Simulation summary

O$_{3}$PtSr (P6$_{3}$22); MACE-MPA-0 (machine-learned potential); lowest optical phonon at the zone centre (negative if imaginary) 63.15 cm⁻¹
β-Al0.25Ga1.75O3/β-Al0.25In0.25Ga1.5O3 on β-Ga2O3(010); a dielectric-dependent hybrid with spin–orbit coupling (remark: this method failed a lab check: barrier for holes); hole barrier from the first layer into the second 0.010 eV